## ordered BCl1.5I1.5 in Pm, 4.5 GPa
G0W0+BSE results
electron–hole binding energy of the lowest direct excitonic state: 1.177 eV
589 nm refractive index with excitonic contributions included: 2.039

## Cr2MnGa in Imm2
r²SCAN results
number of 4p electrons per gallium atom in filled states: 2.7
Ga 4p-band center vs. EF (occupied states): -3.64 eV

## niobium tetratelluride in P4/mcc, free carriers (electrons)
r²SCAN + spin-orbit coupling results
remark: The undoped crystal's own electrons and holes change the coefficient by 10 μV/K or more up to 10²¹ per cm³ at 300 K, up to 10²¹ at 600 K and up to 10²¹ at 900 K, and the second set's often at heavier doping and lower temperature too. Those values hang on the overlap, and on giving electrons and holes the same relaxation time. r2SCAN can close a real gap. HSE06 gives these bands no gap
S at carrier concentration 1e+18 cm⁻³ and T = 900 K: -20 uV/K
S at carrier concentration 1e+19 cm⁻³ and T = 900 K: -20 uV/K
S at carrier concentration 1e+20 cm⁻³ and T = 900 K: -19 uV/K
S at carrier concentration 1e+21 cm⁻³ and T = 900 K: -11 uV/K

## CeBr2F in R3m
r²SCAN+rVV10 shifted to the HSE06 gap results
refractive index at 589 nm (E ⊥ c): 1.78
refractive index n in the crystallographic c direction at λ = 589 nm: 1.77